Calculated properties

Sr2ZnAl2 (C2/m, monoclinic) by r²SCAN → elastic constant (C11) 59.9 GPa, elastic constant (C12) 25.6 GPa, elastic constant (C13) 17.3 GPa, elastic constant (C22) 66.5 GPa, elastic constant (C23) 20.5 GPa, elastic constant (C33) 74.9 GPa
CsMgNpTe3 (Cmcm, orthorhombic) by r²SCAN+rVV10 → theoretical least direct gap 1.14 eV